Simulation summary

When NdCuGa3 (space group No. 107) is calculated with rMS-RPBEl, the conventional cell volume (Z = 2) is 186.7 Å³ and the volume per atom is 18.67 Å³. We ran PBE+D3(BJ) on 2H-tantalum disulfide and found that its conventional cell volume (6 atoms) is 113.5 Å³. We ran r²SCAN on Sc<sub>4</sub>Ra<sub>5</sub>O<sub>11</sub> (space group I4/mmm) and found that its conventional cell volume is 687.2 Å³, its number of formula units Z is 2 and its volume per atom is 17.18 Å³. When chalcopyrite CuGaSe2 (space group I-42d) is calculated with PET-OMAD-S (machine-learned potential), the conventional cell volume is 343.7 Å³ and the number of formula units Z is 4. When InNiTh (space group P-62m) is calculated with r2SCAN+rVV10, the conventional cell volume (9 atoms) is 190.3 Å³. We ran r²SCAN on Li4Ni3Zn3 (space group R3m) and found that its conventional cell volume (hexagonal axes, 30 atoms) is 361.5 Å³. When chalcopyrite lithium indium telluride (space group I-42d) is calculated with MACE-MPA-0 (machine-learned potential), the conventional cell volume is 535.1 Å³, the number of atoms in the cell is 16 and the volume per atom is 33.45 Å³. When Ge<sub>2</sub>SnS<sub>2</sub>Se (space group P3m1) is calculated with LDA, the conventional cell volume (6 atoms) is 125.6 Å³. We ran r²SCAN on lutetium niobate (space group I4<sub>1</sub>/amd) and found that its conventional cell volume (24 atoms) is 338.0 Å³. When V<sub>3</sub>ZrSi<sub>2</sub>Ge<sub>2</sub> (space group Pm) is calculated with GGA-PBEsol, the conventional cell volume is 117.2 Å³ and the number of formula units Z is 1. When Li4Mg3Bi (space group Im-3m) is calculated with GGA-PBE, the conventional cell volume is 327.7 Å³, the number of atoms in the cell is 16 and the volume per atom is 20.48 Å³. We ran GGA-PBEsol on Ta3VPd4 (space group I4mm) and found that its conventional cell volume (16 atoms) is 249.5 Å³. When Mo<sub>2</sub>Nb (space group Fmmm) is calculated with GGA-PBE, the conventional cell volume (12 atoms) is 198.0 Å³. We ran OFR2 on Pd<sub>3</sub>Zn (space group I4/mmm) and found that its conventional cell volume is 114.4 Å³ and its number of formula units Z is 2. When Sm<sub>2</sub>O<sub>2</sub>Te (space group I4/mmm) is calculated with GGA-PBEsol, the conventional cell volume (10 atoms) is 197.6 Å³. We ran r²SCAN on PdRb<sub>2</sub>O<sub>2</sub> (space group Immm) and found that its conventional cell volume (Z = 2) is 178.9 Å³. We ran r2SCAN+rVV10 on ZnPtScMg (space group F-43m) and found that its conventional cell volume (Z = 4) is 269.1 Å³ and its volume per atom is 16.82 Å³. When CrMo<sub>3</sub>V<sub>6</sub> (space group P2<sub>1</sub>/m) is calculated with r²SCAN, the conventional cell volume is 276.4 Å³ and the number of atoms in the cell is 20. When BaSb3 (space group C2/m) is calculated with r²SCAN, the conventional cell volume is 572.3 Å³ and the number of formula units Z is 4. We ran r²SCAN on Sn<sub>3</sub>FeMn<sub>2</sub> (space group Cmmm) (remark: doubtful) and found that its conventional cell volume (Z = 2) is 234.0 Å³. When tetragonal perovskite potassium niobate is calculated with r²SCAN, the conventional cell volume is 64.89 Å³, the number of atoms in the cell is 5 and the volume per atom is 12.98 Å³. We ran r²SCAN on ordered Si<sub>0.5</sub>Sn<sub>0.5</sub> (space group Pmma) and found that its conventional cell volume is 108.2 Å³, its number of atoms in the cell is 4 and its volume per atom is 27.05 Å³. When TmIn3 (space group Pm-3m) is calculated with r²SCAN, the conventional cell volume (Z = 1) is 98.10 Å³. We ran r²SCAN on InFeLa<sub>3</sub> (space group Pm-3m) and found that its conventional cell volume is 144.8 Å³, its number of atoms in the cell is 5 and its volume per atom is 28.96 Å³. We ran rVV10 on Be<sub>3</sub>SO<sub>2</sub> (space group Cmc2<sub>1</sub>) and found that its conventional cell volume (24 atoms) is 221.4 Å³. When tungsten trioxide (space group P-42<sub>1</sub>m) is calculated with MACE-MPA-0 (machine-learned potential), the conventional cell volume is 231.5 Å³ and the number of atoms in the cell is 16. When Ga2SeS (space group R3m) is calculated with r2SCAN+D4, the conventional cell volume (hexagonal axes, 12 atoms) is 276.8 Å³ and the volume per atom is 23.07 Å³. We ran r²SCAN on MoPb2 (space group P6222) and found that its conventional cell volume (9 atoms) is 198.7 Å³. We ran PET-OMat-S (machine-learned potential) on InRh<sub>2</sub>Y<sub>2</sub> (space group Immm) and found that its conventional cell volume is 216.2 Å³ and its number of atoms in the cell is 10. We ran r2SCAN+rVV10 on Hg2CdTeSe2 (space group Cmc21) and found that its conventional cell volume (24 atoms) is 736.8 Å³. When WTiZrSi<sub>2</sub> (space group Cmmm) is calculated with GGA-PBEsol, the conventional cell volume (Z = 4) is 312.3 Å³. When Y3AuIn2 (space group P4/mmm) is calculated with r²SCAN, the conventional cell volume (Z = 1) is 152.5 Å³ and the volume per atom is 25.41 Å³.